At the r²SCAN level, La17GdO24Cl6 (P2/m) shows a unit cell volume (48 atoms) of 928.8 Å³ and a volume per atom of 19.35 Å³. According to PET-MAD-S 1.6 (machine-learned potential), monoclinic Cu2CdGeTe4 (C2) has a unit cell volume of 460.2 Å³ and a number of atoms in the cell of 16. According to PET-OMAD-S (machine-learned potential), Sr2NCl (R-3m) has a unit-cell volume (hexagonal axes, 12 atoms) of 268.1 Å³ and a volume per atom of 22.34 Å³. According to LDA, trigonal ZrTiC2 (P-3m1) has a conventional cell volume of 133.8 Å³ and a number of formula units Z of 3. At the vdW-DF2 level, orthorhombic Mg2ZnS2Se (Cmc2_1) shows a volume of the unit cell of 594.9 Å³ and a number of atoms in the cell of 24. According to RPBE, Sr3ZrHf2O9 (Cmmm) has a cell volume V of 439.8 Å³ and a number of atoms in the cell of 30. At the PBE level, orthorhombic GdZn3 (Pmmm) (remark: not the ground state) shows a unit-cell volume of 80.23 Å³ and a number of formula units Z of 1. At the LDA level, monoclinic Os2S5 (C2/m) shows a cell volume of 265.4 Å³, a number of atoms in the cell of 14 and a volume per atom of 18.96 Å³. At the LDA level, rhombohedral MgAl2B6 (R-3m) shows a cell volume (hexagonal axes) of 228.7 Å³ and a number of formula units Z of 3. According to PBEsol, hexagonal MoRu (P-6m2) has a cell volume of 28.60 Å³ and a number of atoms in the cell of 2. According to PBEsol, rhombohedral Ni4Ga2Ge5 (R-3m) has a unit-cell volume (hexagonal axes) of 478.2 Å³, a number of formula units Z of 3 and a volume per atom of 14.49 Å³. At the r²SCAN level, trigonal In2Hf7N8 (P-3m1) shows a cell volume V of 230.0 Å³ and a number of atoms in the cell of 17. At the r²SCAN+rVV10 level, triclinic NbPTe3Se (P-1) shows a conventional cell volume of 345.0 Å³ and a number of atoms in the cell of 12. According to r²SCAN, trigonal CsLiRe2O8 (P-3m1) has a conventional cell volume of 229.8 Å³ and a number of formula units Z of 1. According to MACE-MPA-0 (machine-learned potential), tetragonal ordered Ga0.5Al0.5P (P-4m2) has a unit cell volume (4 atoms) of 83.28 Å³ and a volume per atom of 20.82 Å³. According to r²SCAN, orthorhombic RhCuAl6 (Cmmm) has a unit cell volume of 235.4 Å³ and a number of atoms in the cell of 16. At the r²SCAN level, hexagonal Ir2Zn3Sn2 (P6_3/mmc) shows a unit-cell volume of 247.1 Å³ and a number of atoms in the cell of 14. According to rev-vdW-DF2, zinc-blende ZnS (F-43m) has a volume of the unit cell (Z = 4) of 158.3 Å³. At the MACE-MPA-0 (machine-learned potential) level, tetragonal ordered Hf0.8Zr0.2C (I4/m) shows a cell volume V of 254.1 Å³ and a number of atoms in the cell of 20. At the r²SCAN level, distorted antiperovskite Ca3AsN shows a volume of the conventional unit cell (Z = 4) of 426.6 Å³ and a volume per atom of 21.33 Å³. According to PBE, L12 PtNi3 (Pm-3m) has a unit-cell volume (4 atoms) of 48.86 Å³. According to LDA, delta-molybdenum mononitride (P6_3mc) has a unit cell volume of 155.2 Å³, a number of formula units Z of 8 and a volume per atom of 9.703 Å³. At the PET-MAD-S 1.6 (machine-learned potential) level, chalcopyrite copper indium selenide shows a unit-cell volume (Z = 4) of 393.4 Å³. According to PBE+D3, CuAu-I ordered InGaAs2 (P-4m2) has a unit cell volume of 104.2 Å³ and a number of formula units Z of 1.